First-principles data

r2SCAN+rVV10 gives LiIO2F2 (Cmcm) a total spin moment per formula unit of 0.00 μB.
r²SCAN predicts that DyRhBi (P-62m) (remark: 4f moments left out) has a total spin moment per formula unit of 0.00 μB.